Computed values

## intermetallic BaMg (space group No. 221)
r²SCAN results
volume of the conventional unit cell: 84.10 Å³
number of atoms in the cell: 2